| formula | symmetry | system | functional | remark | result |
|---|---|---|---|---|---|
| tetragonal SrCa₂LaPd | P4/mmm, no. 123 | - | r2SCAN meta-GGA | - | E above hull 40 meV/atom; cohesive energy of the solid 3.11 eV atom⁻¹; D(EF) 0.57 per eV per atom; bare electronic specific heat coefficient γ 6.65 mJ/(mol K²); mass density 3.53 g/cm3 |
| CaPt4In6 | P-6m2 | - | r2SCAN meta-GGA | - | E above hull 41 meV/atom; cohesive energy of the solid 4.23 eV atom⁻¹; D(EF) 0.41 per eV per atom; bare electronic specific heat coefficient γ 10.4 mJ/(mol K²); mass density 10.95 g/cm3; formation energy per atom including spin-orbit coupling -0.640 eV atom⁻¹ |
| orthorhombic Sr₂In₃Sn₃ | Pmmm, no. 47 | - | r2SCAN meta-GGA | - | E above hull 92 meV/atom; cohesive energy of the solid 2.96 eV atom⁻¹; D(EF) 0.45 per eV per atom; bare electronic specific heat coefficient γ 8.56 mJ/(mol K²); mass density 6.43 g/cm3; formation energy per atom including spin-orbit coupling -0.390 eV atom⁻¹ |
| cubic SrCrAmNbO₆ | F4̄3m, no. 216 | - | r2SCAN+U | - | E above hull 21 meV/atom; D(EF) 0.08 per eV per atom; bare electronic specific heat coefficient γ 1.9 mJ/(mol K²); mass density 7.71 g/cm3; formation energy per atom including spin-orbit coupling -3.039 eV atom⁻¹ |
| orthorhombic IrPdSn₂ | Pmc2₁, no. 26 | - | r2SCAN meta-GGA | - | E above hull 0.0 meV/atom; cohesive energy of the solid 4.83 eV atom⁻¹; D(EF) 0.26 per eV per atom; bare electronic specific heat coefficient γ 2.44 mJ/(mol K²); mass density 11.48 g/cm3; formation energy per atom including spin-orbit coupling -0.373 eV atom⁻¹ |
| Li2Y5In9 | P4/nmm | - | r2SCAN meta-GGA | - | E above hull 0.0 meV/atom; cohesive energy of the solid 3.42 eV atom⁻¹; D(EF) 0.30 per eV per atom; bare electronic specific heat coefficient γ 11.5 mJ/(mol K²); mass density 6.31 g/cm3 |
| TaW3 | Immm | - | r2SCAN meta-GGA | - | E above hull 5 meV/atom; cohesive energy of the solid 8.06 eV atom⁻¹; D(EF) 0.34 per eV per atom; bare electronic specific heat coefficient γ 3.20 mJ/(mol K²); mass density 18.62 g/cm3; formation energy per atom including spin-orbit coupling -0.092 eV atom⁻¹ |
| tetragonal CaMg₂In₄ | I4/mmm, no. 139 | - | r2SCAN meta-GGA | - | E above hull 65 meV/atom; cohesive energy of the solid 2.42 eV atom⁻¹; D(EF) 0.42 per eV per atom; bare electronic specific heat coefficient γ 7.00 mJ/(mol K²); mass density 5.22 g/cm3 |
| orthorhombic La₄Au₂O | Cmce, no. 64 | - | r2SCAN meta-GGA | - | E above hull 38 meV/atom; cohesive energy of the solid 5.00 eV atom⁻¹; D(EF) 0.86 per eV per atom; bare electronic specific heat coefficient γ 14.21 mJ/(mol K²); mass density 8.41 g/cm3; formation energy per atom including spin-orbit coupling -1.393 eV atom⁻¹ |
| orthorhombic Re₃Ge₇ | Cmcm, no. 63 | - | r2SCAN meta-GGA | - | E above hull 31 meV/atom; cohesive energy of the solid 4.95 eV atom⁻¹; D(EF) 0.16 per eV per atom; bare electronic specific heat coefficient γ 3.7 mJ/(mol K²); mass density 10.98 g/cm3; formation energy per atom including spin-orbit coupling 0.058 eV atom⁻¹ |
| MoRu2Co | P-6m2 | (11-20) surface, 8.1 Å film | PBEsol+DMFT | - | Sommerfeld coefficient γ 42.04 mJ/(mol K²) |
| VRuPtAu | Pmmm | +3% biaxial strain in the (100) plane, other dimensions held | PBEsol+DMFT | - | Sommerfeld coefficient γ 21.216 mJ/(mol K²) |
| Hf5MoN6 | C2/m | - | r2SCAN meta-GGA | - | E above hull 105 meV/atom; cohesive energy of the solid 7.16 eV atom⁻¹; D(EF) 0.37 per eV per atom; bare electronic specific heat coefficient γ 10.6 mJ/(mol K²); mass density 13.04 g/cm3; formation energy per atom including spin-orbit coupling -1.637 eV atom⁻¹ |
| monoclinic Y₄Ni₃Pd | Pm, no. 6 | - | r2SCAN meta-GGA | - | E above hull 13 meV/atom; cohesive energy of the solid 4.82 eV atom⁻¹; D(EF) 0.75 per eV per atom; bare electronic specific heat coefficient γ 14.08 mJ/(mol K²); mass density 6.41 g/cm3 |
| monoclinic La₂AuC₂ | C2/c, no. 15 | - | r2SCAN meta-GGA | - | E above hull 29 meV/atom; cohesive energy of the solid 5.83 eV atom⁻¹; D(EF) 0.55 per eV per atom; bare electronic specific heat coefficient γ 6.50 mJ/(mol K²); mass density 7.58 g/cm3; formation energy per atom including spin-orbit coupling -0.519 eV atom⁻¹ |
| tetragonal Ti₃Au | P4/mmm, no. 123 | - | GGA-PBEsol | - | lowest zone-center optical phonon frequency (negative if imaginary) 104.7 1/cm; average linear CTE at 300 K 10.03 ppm/°C; Grüneisen γ(300 K) 1.698; Cp at 300 K 97.52 J/(mol K); standard entropy at 298.15 K 136.00 J/(mol K) |
| Pd13Zn2 | P-1 | - | r2SCAN meta-GGA | - | E above hull 14 meV/atom; cohesive energy of the solid 3.93 eV atom⁻¹; D(EF) 1.15 per eV per atom; bare electronic specific heat coefficient γ 40.8 mJ/(mol K²); mass density 11.39 g/cm3 |
| triclinic CaSc₂VO₆ | P1, no. 1 | - | r2SCAN+U | - | S_vib at 50 K 6 J/(mol K); S_vib at 100 K 32 J/(mol K); S_vib at 200 K 105 J/(mol K); S_vib at 298 K 174 J/(mol K); S_vib at 600 K 324 J/(mol K); S_vib at 1000 K 446 J/(mol K) |
| orthorhombic TaNi₃ | Fmmm, no. 69 | - | PET-OMAD-S (machine-learned potential) | - | average linear CTE at 300 K 9.825 ppm/°C; Grüneisen γ(300 K) 2.041; Cp at 300 K 94.60 J/(mol K); standard entropy at 298.15 K 118.00 J/(mol K) |
| tetragonal MgHf₂Ni₉ | P4/mmm, no. 123 | biaxially strained by +0.8% in the (001) plane | PBEsol+DMFT | - | Sommerfeld coefficient γ 42.12 mJ/(mol K²) |
| BaPtAuAl5 | Imm2 | - | r2SCAN meta-GGA | - | E above hull 0.0 meV/atom; cohesive energy of the solid 4.32 eV atom⁻¹; D(EF) 0.26 per eV per atom; bare electronic specific heat coefficient γ 4.80 mJ/(mol K²); mass density 6.85 g/cm3; formation energy per atom including spin-orbit coupling -0.694 eV atom⁻¹ |
| Ni6Si2B | P-62m | - | PBEsol, harmonic, at constant volume | - | isochoric heat capacity at T = 298 K from harmonic lattice dynamics (DFT-PBEsol) 193.5 J/(mol K) |
| orthorhombic TiPdPt₄ | Cmmm, no. 65 | - | r2SCAN meta-GGA | - | E above hull 26 meV/atom; cohesive energy of the solid 5.88 eV atom⁻¹; D(EF) 0.69 per eV per atom; bare electronic specific heat coefficient γ 9.78 mJ/(mol K²); mass density 17.17 g/cm3; formation energy per atom including spin-orbit coupling -0.612 eV atom⁻¹ |
| tetragonal NiCuSn | I4/mmm, no. 139 | - | PET-OMAD-S (machine-learned potential) | - | lowest zone-center optical phonon frequency (negative if imaginary) 93.15 1/cm; average linear CTE at 300 K 14.00 ppm/°C; Grüneisen γ(300 K) 1.980; Cp at 300 K 73.05 J/(mol K); standard entropy at 298.15 K 106.02 J/(mol K) |
| Ti2Ge | Pnma | - | r2SCAN meta-GGA | - | E above hull 68 meV/atom; cohesive energy of the solid 5.02 eV atom⁻¹; D(EF) 0.63 per eV per atom; bare electronic specific heat coefficient γ 4.47 mJ/(mol K²); mass density 5.86 g/cm3 |
| orthorhombic LaNi₂In | Pmma, no. 51 | - | r2SCAN meta-GGA | - | S_vib at 50 K 21.2 J/(mol K); S_vib at 100 K 62.0 J/(mol K); S_vib at 200 K 120.8 J/(mol K); S_vib at 298 K 158.4 J/(mol K); S_vib at 600 K 227.2 J/(mol K); S_vib at 1000 K 277.6 J/(mol K) |
| B19 VPt | - | - | PBEsol+DMFT | - | Sommerfeld coefficient γ 6.546 mJ/(mol K²) |
| Fe₀.₅₉Mn₀.₁₇Ta₀.₁₆Mo₀.₀₈ metallic glass | - | - | r2SCAN meta-GGA | a learned potential made the glass; some cells are partly ordered | vibrational entropy at 300 K 3.81 k_B per atom; ZPE 34.2 meV/atom |
| rhombohedral BiFe(BO₃)₂ | R3̄, no. 148 | - | r2SCAN+U | - | S_vib at 50 K 13 J/(mol K); S_vib at 100 K 46 J/(mol K); S_vib at 200 K 115 J/(mol K); S_vib at 298 K 173 J/(mol K); S_vib at 600 K 306 J/(mol K); S_vib at 1000 K 421 J/(mol K) |
| BaCu4As3 | P4/mmm | - | r2SCAN meta-GGA | - | E above hull 28 meV/atom; cohesive energy of the solid 3.66 eV atom⁻¹; D(EF) 0.41 per eV per atom; bare electronic specific heat coefficient γ 7.68 mJ/(mol K²); mass density 6.79 g/cm3 |
| rhombohedral TiPt₂Al₄ | R3̄m, no. 166 | - | r2SCAN meta-GGA | - | E above hull 1 meV/atom; cohesive energy of the solid 5.28 eV atom⁻¹; D(EF) 0.45 per eV per atom; bare electronic specific heat coefficient γ 7.42 mJ/(mol K²); mass density 8.21 g/cm3; formation energy per atom including spin-orbit coupling -0.929 eV atom⁻¹ |
| tetragonal Sr₂Zn₇Si | P4̄m2, no. 115 | - | r2SCAN meta-GGA | - | E above hull 83 meV/atom; cohesive energy of the solid 2.10 eV atom⁻¹; D(EF) 0.43 per eV per atom; bare electronic specific heat coefficient γ 10.2 mJ/(mol K²); mass density 5.58 g/cm3 |